First-principles data

- AsHfMo (space group P-62m): PBEsol + SOC plasma energy ħω_p along a 1.6 eV, ω_p (E ∥ c) 3.1 eV
- CN4Zr5 (space group R-3m): r2SCAN plasma energy ħω_p along a 7.4 eV, ω_p (E ∥ c) 6.6 eV
- DyPtAs (space group P63/mmc): r2SCAN ħω_p 3.0 eV, Fermi velocity v_F (rms) 0.56 ×10⁶ m/s, logarithmic moment ω_ln of the Eliashberg function 9.0 meV, coupling-weighted RMS phonon energy 12 meV, product λ⟨ω²⟩ of electron-phonon coupling strength and mean-square phonon energy 47 meV², phonon energy at 50% of the integrated e-ph coupling strength λ 9.7 meV
- pyrite-type As2Pd: r2SCAN ħω_p 2.0 eV, Fermi velocity v_F (rms) 0.43 ×10⁶ m/s, logarithmic moment ω_ln of the Eliashberg function 17 meV, coupling-weighted RMS phonon energy 21 meV, product λ⟨ω²⟩ of electron-phonon coupling strength and mean-square phonon energy 44 meV², phonon energy at 50% of the integrated e-ph coupling strength λ 20 meV
- AsLa8S4Se3 (space group R-3m): r2SCAN ħω_p 3.3 eV, Fermi velocity v_F (rms) 0.50 ×10⁶ m/s, logarithmic moment ω_ln of the Eliashberg function 14 meV, coupling-weighted RMS phonon energy 16 meV, product λ⟨ω²⟩ of electron-phonon coupling strength and mean-square phonon energy 85 meV², phonon energy at 50% of the integrated e-ph coupling strength λ 12 meV
- LaAu3In4 (space group P4/mmm): PBEsol + SOC plasma energy ħω_p along a 5.7 eV, ω_p (E ∥ c) 3.2 eV
- Rh3Si2Y (space group Imma): r2SCAN ħω_p 2.7 eV, Fermi velocity v_F (rms) 0.54 ×10⁶ m/s, density of states at the Fermi level for both spins 0.15 per eV per atom, electron-phonon coupling parameter λ_ep 0.16, transport EPC parameter 0.16, energy below which phonons contribute 50% of the transport coupling constant λ_tr 14 meV
- NiPt (space group R-3m): PBEsol plasma frequency of the majority-spin carriers 5.0 eV, density of states at the Fermi energy in the majority spin channel 0.20 per eV per atom, λ_ep for majority-spin carriers 0.12, majority-spin transport electron-phonon coupling constant 0.12, spin-resolved plasma frequency (minority channel) 5.1 eV, minority-spin DOS at E_F 1.39 per eV per atom
- ZrCu2Zn3 (space group P6/mmm): r2SCAN ħω_p 4.6 eV, Fermi velocity v_F (rms) 0.62 ×10⁶ m/s, density of states at the Fermi level for both spins 0.30 per eV per atom, electron-phonon coupling parameter λ_ep 0.49, transport EPC parameter 0.48, energy below which phonons contribute 50% of the transport coupling constant λ_tr 9.7 meV
- BaGaInMg2 (space group I4mm): r2SCAN plasma energy ħω_p along a 4.2 eV, ω_p (E ∥ c) 5.3 eV
- AsPtSr (space group P6_3/mmc): r2SCAN plasma energy ħω_p along a 5.8 eV, ω_p (E ∥ c) 1.4 eV
- CdDyGa (space group P-62m): r2SCAN ħω_p 1.7 eV, Fermi velocity v_F (rms) 0.46 ×10⁶ m/s, density of states at the Fermi level for both spins 0.12 per eV per atom, electron-phonon coupling parameter λ_ep 0.10, transport EPC parameter 0.12, energy below which phonons contribute 50% of the transport coupling constant λ_tr 13 meV
- CaGeNi (space group P4/nmm): r2SCAN plasma energy ħω_p along a 4.8 eV, ω_p (E ∥ c) 2.8 eV
- NbPd6Zn (space group P4/mmm): r2SCAN plasma energy ħω_p along a 3.8 eV, ω_p (E ∥ c) 2.6 eV
- MnPtSb (space group F-43m): PBEsol plasma frequency of the majority-spin carriers 4.8 eV, density of states at the Fermi energy in the majority spin channel 0.25 per eV per atom, λ_ep for majority-spin carriers 0.31, majority-spin transport electron-phonon coupling constant 0.31
- ScGe (space group I41/amd): r2SCAN plasma energy ħω_p along a 3.3 eV, ω_p (E ∥ c) 2.1 eV